DFT results

Within r2SCAN+rVV10, a 2D sheet of W2SnS5Te [No. 8] (2 layers) is found to have a cleavage energy of 0.4 J/m2.
A 2D sheet of TiVSn2S8 [No. 10] (2 layers) was studied in r2SCAN+D3(BJ), where its cleavage energy equals 0.3 J/m2.
A 2D sheet of bismuth telluride chloride [No. 186] (1 layer) was studied in PET-OMAD-S+D3(BJ) (machine-learned potential), where its cleavage energy equals 0.5 J/m2.
Within r2SCAN+D3(BJ)-ATM+SOC, a 2D sheet of Mo3S2Se3Te [No. 8] (2 layers) is found to have a cleavage energy of 0.4 J/m2.
Within rVV10, a 2D sheet of SnZnS2 [No. 186] (4 layers) is found to have a cleavage energy of 1.1 J/m2.
A 2D sheet of ErSCl [No. 59] (1 layer) was studied in rVV10, where its cleavage energy equals 0.3 J/m2.
A sheet of Nb2W2O11 [R-3m] (2 layers) was studied in rVV10, where its cleavage energy equals 0.6 J/m2.
Within rVV10, a sheet of CaThI6 [C2/m] (1 layer) is found to have a cleavage energy of 0.3 J/m2.
Within rVV10, a 2D sheet of CaBiBS4 [No. 12] (1 layer) is found to have a cleavage energy of 0.4 J/m2.
Within PET-OMAD-S+D3(BJ) (machine-learned potential), a 2D sheet of zirconium diselenide [No. 186] (1 layer) is found to have a cleavage energy of 0.7 J/m2.
A 2D sheet of InNbO3 [No. 148] (4 layers) was studied in r2SCAN+rVV10, where its cleavage energy equals 0.3 J/m2.
A 2D sheet of ordered PtS0.5Se1.5 [No. 11] (2 layers) was studied in r2SCAN+D3(BJ), where its cleavage energy equals 0.5 J/m2.
Within rVV10, a 2D sheet of WReSe4 [No. 59] (1 layer) is found to have a cleavage energy of 0.5 J/m2.
Within HSE06+D3, a 2D sheet of ordered Hf0.6Zr0.4S0.8Se1.2 [No. 8] (2 layers) is found to have a cleavage energy of 0.3 J/m2.
A 2D sheet of Zr3TaS8 [No. 166] (1 layer) was studied in r2SCAN+D3(BJ), where its cleavage energy equals 0.3 J/m2.
A 2D sheet of LaFI2 [No. 194] (4 layers) was studied in r2SCAN+D3(BJ), where its cleavage energy equals 0.2 J/m2.
A 2D sheet of ScGeTe3 [No. 11] (1 layer) was studied in LDA, where its cleavage energy equals 0.3 J/m2.
A 2D sheet of YHSe2 [No. 11] (1 layer) was studied in r2SCAN+D3(BJ), where its cleavage energy equals 0.3 J/m2.
A 2D sheet of Hf2TiSnS8 [No. 12] (1 layer) was studied in optB88-vdW, where its cleavage energy equals 0.4 J/m2.
Within rVV10, a 2D sheet of tetragonal H4NI (2 layers) is found to have a cleavage energy of 0.4 J/m2.
A 2D sheet of LiScI4 [No. 12] (4 layers) was studied in rVV10, where its cleavage energy equals 0.3 J/m2.
Within r2SCAN+D3(BJ), a 2D sheet of Hf3S3Se2Te [No. 8] (1 layer) is found to have a cleavage energy of 0.3 J/m2.
A 2D sheet of zirconium ditelluride [No. 186] (2 layers) was studied in r2SCAN+D3(BJ), where its cleavage energy equals 0.4 J/m2.
Within rVV10, a 2D sheet of HfZr2S3Se3 [No. 146] (2 layers) is found to have a cleavage energy of 0.4 J/m2.
A 2D sheet of HfTeSe4 [No. 10] (3 layers) was studied in rVV10, where its cleavage energy equals 0.4 J/m2.
A sheet of In4Se3S [Pm] (2 layers) was studied in HSE06+D3, where its cleavage energy equals 0.2 J/m2.
Within PET-OMAD-S+D3(BJ) (machine-learned potential), a sheet of AgHS [Aem2] (1 layer) is found to have a cleavage energy of 0.5 J/m2.
Within rVV10, a 2D sheet of cobalt(II) telluride [No. 129] (3 layers) is found to have a cleavage energy of 0.6 J/m2.